Simulation summary

the WC-type ZrTe(10-10)/rhombohedral ZnCO3(10-14) interface was studied in r2SCAN+rVV10 with HSE06 band edges (remark: this method failed a lab check: a barrier's change between two metals on one substrate), where its electron Schottky barrier equals 2.24 eV and its hole Schottky barrier equals 3.60 eV.
Within r2SCAN+rVV10 with HSE06 band edges, K(110) on a Ta2O5(100) substrate is found to have an electron Schottky barrier of 0.38 eV.